Crystal	Functional	Energy relative to the initial configuration [eV]
Si: silicon with 1 Ge and 1 Sb added, and 3 Si removed, in charge state −1, structure 417c32	PBEsol	-1.05